BeAg2SnTe4 [I-4] by PET-OMat-S (machine-learned potential) -> cell volume 495.4 Å³, number of formula units Z 2